Compound & Symmetry & Theory & Net moment [μB per atom] & measured \\
\hline
TiTa2O6 & P42/mnm & r²SCAN+U & 0.0 & - \\
Heusler Co2FeGe & Fm-3m & DFT-r2SCAN & 1.5 & saturation moment per atom 1.39 μB (at 4.2 or 5 K) \\